Simulation summary

[MS2] CaMgPd2Si2 [P-3m1]: unit cell volume (Z = 1) = 109.2 Å³
[r2SCAN+rVV10] Cs2CaBr4 [I4/mmm]: unit cell volume = 563.9 Å³, number of atoms in the cell = 14
[r2SCAN] MnPd3S4 [P-43n]: unit cell volume (16 atoms) = 281.6 Å³
[PET-OMat-S (machine-learned potential)] Cd2SeTe [P3m1]: unit cell volume = 132.2 Å³, number of formula units Z = 1